## Nb$_2$SiS [P$\bar{6}$m2]
DFT (PBEsol) results
ΔE$_f$: -0.83 eV per atom

## Pt$_4$BeGe$_2$Si(100) surface [P2$_1$]
DFT (PBEsol) results
E$_{surf}$: 1.17 J m⁻²

## BaRhN [P4$_2$/mmc]
r2SCAN meta-GGA results
5p orbital population per Ba atom (occupied states): 6.0
centroid of the occupied Ba 5p PDOS (E$_F$ = 0): -12.88 eV
4d orbital population per Rh atom (occupied states): 8.0
centroid of the occupied Rh 4d PDOS (E$_F$ = 0): -2.18 eV
2p orbital population per N atom (occupied states): 4.1
centroid of the occupied N 2p PDOS (E$_F$ = 0): -3.77 eV

## Y6Bi3Sb2Te [C2/m]
r2SCAN+rVV10 results
bare intraband plasma frequency ħω_p: 3.03 eV
lowest principal unscreened plasma frequency: 2.94 eV
lowest volume plasmon energy E$_p$: 0.74 eV
optical transparency window width ΔE above the plasmon: 0.05 eV
solar absorptance α$_s$ (opaque): 62 %
luminous transmittance T$_{lum}$ for a 10 nm thin film: 34 %

## MgAg$_2$Zn$_3$ [Fmmm]
r2SCAN meta-GGA results
average atomic basin volume of magnesium from Bader analysis: 6.0 Å3
average atomic basin volume of silver from Bader analysis: 20.3 Å3
average atomic basin volume of zinc from Bader analysis: 16.5 Å3

## Ag2CoTi2S6 [C2/m]
r2SCAN meta-GGA results
electron DOS effective mass: 2.8 m_0
effective density of states in the conduction band at 300 K: 1.2e+20 cm^-3
energy of the next same-spin conduction band above the lowest conduction band: 0.00 eV
m$_h$*: 4.1 m_0
hole density-of-states effective mass: 3.9 m_0
effective density of states at the valence band edge at 300 K: 1.9e+20 cm^-3

## wurtzite CdTe, +1% strain applied along the [0001] axis
CHGNet 0.3.0 (machine-learned potential) results
ΔE vs. the undeformed cell: 0.177 meV atom⁻¹
axial stress under uniaxial loading (tensile positive): 0.157 GPa

## NbZn3 on 6H-SiC(0001)
r2SCAN with HSE06 band edges results
remark: this method failed its lab check
E$_c$ − E$_F$ at the interface: 0.89 eV
E$_F$ − E$_v$ at the interface: 2.02 eV

## Pnma LaAsTe(001) on F-43m GaAs(100)
r2SCAN+rVV10 results
closest atomic contact across the interface: 2.69 Å

## Na2PbPuCl8 [P2/m]
r2SCAN+U results
absolute value of the spin moment μ$_S$ at the Pu site (SOC included): 3.70 Bohr magnetons
spin contribution to the total magnetic moment with SOC: 3.86 μB per formula unit

## BaAg2F8 [I422]
r2SCAN meta-GGA results
nearest-neighbour Ag–F distance: 1.92 Å
nearest-neighbour Ba–F distance: 2.68 Å

## non-crystalline Al$_{0.94}$Y$_{0.06}$O$_{1.5}$
r2SCAN+rVV10 results
remark: a learned potential made the glass
density: 3.311 g/cc
E: 159.375 GPa
average cation coordination: 4.704
avg. bond length: 1.846 Å
formation energy: -3.267 eV per atom

## Sn$_2$(PO$_4$)$_2$(SO$_4$) [Cc]
r2SCAN meta-GGA results
nearest-neighbour S–O distance: 1.46 Å
nearest-neighbour P–O distance: 1.51 Å
nearest-neighbour Sn–O distance: 1.97 Å

## Y$_2$Sc$_2$Sn$_2$N [I4/mmm]
r2SCAN meta-GGA results
reflection dip wavelength λ$_{dip}$: 420 nm
reflectivity at the dip wavelength: 35 %

## rhombohedral NdOF [R-3m]
r2SCAN+rVV10 results
bulk modulus B: 138 GPa

## BaAgCrSe3 [P21/m]
r2SCAN meta-GGA results
electron effective mass: 2.20 m_0

## SnPb$_4$SeTe$_4$ [C2/m], -1% strain applied along the [001] axis
SG4 results
mean atomic volume: 31.5 Å^3/atom

## Ba$_2$P [P$\bar{3}$m1]
r2SCAN+rVV10 results
bulk modulus B: 14 GPa

## SrMn4F12 [Im-3m]
HSE06 hybrid DFT results
magnitude of the largest Mn magnetic moment within atomic spheres: 3.89 Bohr magnetons

## PbSn$_2$GeTe$_4$ [P2/m]
r2SCAN+rVV10 results
nearest-neighbour Ge–Te distance: 3.07 Å
nearest-neighbour Sn–Te distance: 3.11 Å
nearest-neighbour Pb–Te distance: 3.18 Å

## BaCoP2O7 [P-1], (001) surface, ending in BaO over PO2
r2SCAN+U results
computed band gap at the surface: 3.30 eV

## Ba2Au5Sb3 [Ibam]
r2SCAN+rVV10 results
V$_{zz}$(Ba): -1.50 ×10²¹ V/m²
asymmetry parameter of the electric field gradient at Ba: 0.35
abs(C$_Q$) for Ba: 8.55 MHz
max. NQR freq. (Ba): 4.36 MHz

## Mn$_6$BP [C2]
r2SCAN meta-GGA results
avg. Bader charge (Mn): 0.40 e
avg. Bader charge (B): -1.13 e
avg. Bader charge (P): -1.27 e

## Fe2PdPt6 [C2/m]
r2SCAN meta-GGA results
maximum ρλ over the transport axes: 15.6 ×10⁻¹⁶ Ω m²
spin polarization P of the electric current: 41 %